{"compound": "YBi", "space_group": "P63/mmc", "method": "r²SCAN+rVV10", "energy above hull [meV/atom]": 65, "cohesive energy [eV/atom]": 4.52, "states at Fermi level [per eV per atom]": 0.14, "unenhanced Sommerfeld coefficient [mJ/(mol K²)]": 0.64, "density [g/cm³]": 7.73, "formation energy with spin-orbit coupling [eV/atom]": -1.056, "experiment": "YBi (NaCl type, Fm-3m): formation enthalpy -44 kcal/mol"}
{"compound": "Ag₂FeSn₃Se₈", "space_group": "R3̄m", "method": "r2SCAN", "energy above hull [meV/atom]": 12, "cohesive energy [eV/atom]": 3.25, "states at Fermi level [per eV per atom]": 0.08, "unenhanced Sommerfeld coefficient [mJ/(mol K²)]": 2.7, "density [g/cm³]": 5.94, "formation energy with spin-orbit coupling [eV/atom]": -0.351}
{"compound": "Ti₅Bi₄", "space_group": "I4/m", "method": "r2SCAN", "energy above hull [meV/atom]": 0.0, "cohesive energy [eV/atom]": 3.88, "states at Fermi level [per eV per atom]": 0.54, "unenhanced Sommerfeld coefficient [mJ/(mol K²)]": 11.34, "density [g/cm³]": 8.28, "formation energy with spin-orbit coupling [eV/atom]": -0.227}
{"compound": "CaCuSn4", "space_group": "Cmcm", "method": "r2SCAN", "energy above hull [meV/atom]": 86, "cohesive energy [eV/atom]": 3.36, "states at Fermi level [per eV per atom]": 0.44, "unenhanced Sommerfeld coefficient [mJ/(mol K²)]": 6.24, "density [g/cm³]": 6.39, "formation energy with spin-orbit coupling [eV/atom]": -0.190}
{"compound": "FeRh₂IrO₈", "space_group": "Cmmm", "method": "r²SCAN+U", "energy above hull [meV/atom]": 23, "states at Fermi level [per eV per atom]": 0.41, "unenhanced Sommerfeld coefficient [mJ/(mol K²)]": 11.5, "density [g/cm³]": 7.70, "formation energy with spin-orbit coupling [eV/atom]": -1.152}
{"compound": "Ca₂AgIn", "space_group": "Fm3̄m", "method": "r2SCAN", "energy above hull [meV/atom]": 30, "cohesive energy [eV/atom]": 2.77, "states at Fermi level [per eV per atom]": 0.59, "unenhanced Sommerfeld coefficient [mJ/(mol K²)]": 5.60, "density [g/cm³]": 4.70}
{"compound": "Hf₃ZrN", "space_group": "Cm", "method": "r2SCAN", "energy above hull [meV/atom]": 39, "cohesive energy [eV/atom]": 6.72, "states at Fermi level [per eV per atom]": 0.30, "unenhanced Sommerfeld coefficient [mJ/(mol K²)]": 3.60, "density [g/cm³]": 11.31, "formation energy with spin-orbit coupling [eV/atom]": -0.809}
{"compound": "Mg₂Ni₃As", "space_group": "R3̄m", "method": "r2SCAN", "energy above hull [meV/atom]": 18, "cohesive energy [eV/atom]": 3.74, "states at Fermi level [per eV per atom]": 0.54, "unenhanced Sommerfeld coefficient [mJ/(mol K²)]": 7.62, "density [g/cm³]": 6.18}
{"compound": "Ca2RhSi2", "space_group": "C2/m", "method": "r2SCAN", "energy above hull [meV/atom]": 49, "cohesive energy [eV/atom]": 4.55, "states at Fermi level [per eV per atom]": 0.38, "unenhanced Sommerfeld coefficient [mJ/(mol K²)]": 4.45, "density [g/cm³]": 3.87}
{"compound": "Nb2Ni2Sn", "space_group": "P42/mnm", "method": "r2SCAN", "energy above hull [meV/atom]": 17, "cohesive energy [eV/atom]": 5.34, "states at Fermi level [per eV per atom]": 0.76, "unenhanced Sommerfeld coefficient [mJ/(mol K²)]": 8.95, "density [g/cm³]": 9.15, "formation energy with spin-orbit coupling [eV/atom]": -0.255}
{"compound": "W5Mo4", "space_group": "I4/mmm", "method": "r2SCAN", "energy above hull [meV/atom]": 12, "cohesive energy [eV/atom]": 6.92, "states at Fermi level [per eV per atom]": 0.42, "unenhanced Sommerfeld coefficient [mJ/(mol K²)]": 8.91, "density [g/cm³]": 15.22, "formation energy with spin-orbit coupling [eV/atom]": 0.013}
{"compound": "CuPdSe₂", "space_group": "Pmna", "method": "r2SCAN", "energy above hull [meV/atom]": 35, "cohesive energy [eV/atom]": 3.52, "states at Fermi level [per eV per atom]": 0.29, "unenhanced Sommerfeld coefficient [mJ/(mol K²)]": 2.76, "density [g/cm³]": 6.36}
{"compound": "C28H12F2I2N4S12", "space_group": "P-1", "method": "r²SCAN+rVV10", "energy above hull [meV/atom]": 403, "cohesive energy [eV/atom]": 4.92, "states at Fermi level [per eV per atom]": 0.10, "unenhanced Sommerfeld coefficient [mJ/(mol K²)]": 13.8, "density [g/cm³]": 2.15, "formation energy with spin-orbit coupling [eV/atom]": 0.157}
{"compound": "TiNb₂Sn", "space_group": "P4₂/mmc", "method": "r2SCAN", "energy above hull [meV/atom]": 44, "cohesive energy [eV/atom]": 5.45, "states at Fermi level [per eV per atom]": 1.15, "unenhanced Sommerfeld coefficient [mJ/(mol K²)]": 10.88, "density [g/cm³]": 7.92, "formation energy with spin-orbit coupling [eV/atom]": -0.248}
{"compound": "Mg₃Ni₄Ga₂", "space_group": "C2/m", "method": "r2SCAN", "energy above hull [meV/atom]": 117, "cohesive energy [eV/atom]": 3.50, "states at Fermi level [per eV per atom]": 0.48, "unenhanced Sommerfeld coefficient [mJ/(mol K²)]": 10.08, "density [g/cm³]": 5.49}
{"compound": "Ag4GaAl3", "space_group": "C2/m", "method": "r2SCAN", "energy above hull [meV/atom]": 46, "cohesive energy [eV/atom]": 3.13, "states at Fermi level [per eV per atom]": 0.30, "unenhanced Sommerfeld coefficient [mJ/(mol K²)]": 5.68, "density [g/cm³]": 7.29}
{"compound": "ordered SnTe₀.₅Se₁.₅", "space_group": "Pmn2₁", "method": "r²SCAN+rVV10", "energy above hull [meV/atom]": 30, "cohesive energy [eV/atom]": 3.28, "states at Fermi level [per eV per atom]": 0.03, "unenhanced Sommerfeld coefficient [mJ/(mol K²)]": 0.21, "density [g/cm³]": 5.99, "formation energy with spin-orbit coupling [eV/atom]": -0.349}
{"compound": "Lu3Co", "space_group": "Pnma", "method": "r2SCAN", "energy above hull [meV/atom]": 9, "cohesive energy [eV/atom]": 4.52, "states at Fermi level [per eV per atom]": 0.94, "unenhanced Sommerfeld coefficient [mJ/(mol K²)]": 8.84, "density [g/cm³]": 10.47}
{"compound": "Y₂Rh₄GaGe₃", "space_group": "P4̄m2", "method": "r2SCAN", "energy above hull [meV/atom]": 24, "cohesive energy [eV/atom]": 5.37, "states at Fermi level [per eV per atom]": 0.65, "unenhanced Sommerfeld coefficient [mJ/(mol K²)]": 15.3, "density [g/cm³]": 8.32}
{"compound": "LaScRuSi₂", "space_group": "I4̄m2", "method": "r2SCAN", "energy above hull [meV/atom]": 113, "cohesive energy [eV/atom]": 5.51, "states at Fermi level [per eV per atom]": 0.53, "unenhanced Sommerfeld coefficient [mJ/(mol K²)]": 6.20, "density [g/cm³]": 5.81}
{"compound": "FrAuGa", "space_group": "Cmce", "method": "r2SCAN", "energy above hull [meV/atom]": 0.0, "states at Fermi level [per eV per atom]": 0.03, "unenhanced Sommerfeld coefficient [mJ/(mol K²)]": 0.24, "density [g/cm³]": 7.42, "formation energy with spin-orbit coupling [eV/atom]": -0.325}
{"compound": "ScMgRhCu", "space_group": "F-43m", "method": "r2SCAN", "energy above hull [meV/atom]": 98, "cohesive energy [eV/atom]": 4.26, "states at Fermi level [per eV per atom]": 0.66, "unenhanced Sommerfeld coefficient [mJ/(mol K²)]": 6.24, "density [g/cm³]": 6.17}
{"compound": "PdAu₆", "space_group": "P4/mmm", "method": "r2SCAN", "energy above hull [meV/atom]": 51, "cohesive energy [eV/atom]": 3.52, "states at Fermi level [per eV per atom]": 0.28, "unenhanced Sommerfeld coefficient [mJ/(mol K²)]": 4.62, "density [g/cm³]": 16.56, "formation energy with spin-orbit coupling [eV/atom]": -0.007}
{"compound": "Ti₂Sb", "space_group": "Pnma", "method": "r2SCAN", "energy above hull [meV/atom]": 29, "cohesive energy [eV/atom]": 4.49, "states at Fermi level [per eV per atom]": 0.74, "unenhanced Sommerfeld coefficient [mJ/(mol K²)]": 5.22, "density [g/cm³]": 6.41, "formation energy with spin-orbit coupling [eV/atom]": -0.521}
{"compound": "Sr₃Pd₄Sn₄", "space_group": "Immm", "method": "r2SCAN", "energy above hull [meV/atom]": 27, "cohesive energy [eV/atom]": 3.92, "states at Fermi level [per eV per atom]": 0.46, "unenhanced Sommerfeld coefficient [mJ/(mol K²)]": 11.9, "density [g/cm³]": 6.78, "formation energy with spin-orbit coupling [eV/atom]": -0.751}
{"compound": "Ta3W6Mo", "space_group": "P21/m", "method": "r2SCAN", "energy above hull [meV/atom]": 25, "cohesive energy [eV/atom]": 7.83, "states at Fermi level [per eV per atom]": 0.39, "unenhanced Sommerfeld coefficient [mJ/(mol K²)]": 9.2, "density [g/cm³]": 17.65, "formation energy with spin-orbit coupling [eV/atom]": -0.097}
{"compound": "Nb₂CuC MAX phase", "method": "r2SCAN", "energy above hull [meV/atom]": 200, "cohesive energy [eV/atom]": 6.34, "states at Fermi level [per eV per atom]": 0.64, "unenhanced Sommerfeld coefficient [mJ/(mol K²)]": 6.08, "density [g/cm³]": 7.77}
{"compound": "TaAl₃", "space_group": "Pmmn", "method": "r2SCAN", "energy above hull [meV/atom]": 34, "cohesive energy [eV/atom]": 5.02, "states at Fermi level [per eV per atom]": 0.05, "unenhanced Sommerfeld coefficient [mJ/(mol K²)]": 0.44, "density [g/cm³]": 6.94, "formation energy with spin-orbit coupling [eV/atom]": -0.330, "experiment": "TaAl3 (DO22, I4/mmm): cohesive energy 4.79 eV per atom (derived from heat of formation); TaAl3 (I4/mmm): density 7.02 g/cm³ (given as specific gravity); TaAl3 (I4/mmm): formation enthalpy -26.1 kcal/mol (298 K)"}
{"compound": "LaMgRh", "space_group": "Pnma", "method": "r2SCAN", "energy above hull [meV/atom]": 0.0, "cohesive energy [eV/atom]": 4.31, "states at Fermi level [per eV per atom]": 0.50, "unenhanced Sommerfeld coefficient [mJ/(mol K²)]": 3.57, "density [g/cm³]": 6.52}
{"compound": "Au14GaGe", "space_group": "Amm2", "method": "r2SCAN", "energy above hull [meV/atom]": 58, "cohesive energy [eV/atom]": 3.39, "states at Fermi level [per eV per atom]": 0.25, "unenhanced Sommerfeld coefficient [mJ/(mol K²)]": 9.4, "density [g/cm³]": 17.2, "formation energy with spin-orbit coupling [eV/atom]": 0.029}
{"compound": "La8YMg2", "space_group": "C2/m", "method": "r2SCAN", "energy above hull [meV/atom]": 51, "cohesive energy [eV/atom]": 3.55, "states at Fermi level [per eV per atom]": 1.13, "unenhanced Sommerfeld coefficient [mJ/(mol K²)]": 29.3, "density [g/cm³]": 5.27}
{"compound": "ScZrFe10", "space_group": "Pmmm", "method": "r2SCAN", "energy above hull [meV/atom]": 95, "cohesive energy [eV/atom]": 4.71, "states at Fermi level [per eV per atom]": 0.52, "unenhanced Sommerfeld coefficient [mJ/(mol K²)]": 14.6, "density [g/cm³]": 6.92}